Computed values

formula	symmetry	case	functional	remark	energy relative to the Fm-3m order [meV/atom]
tetragonal ordered Pt3Al0.5In0.5	P4/mmm, No. 123	P4/mmm ordering, 33% unlike pairs	HSE06	doubtful: it includes the strain energy of another functional's geometry	-24.35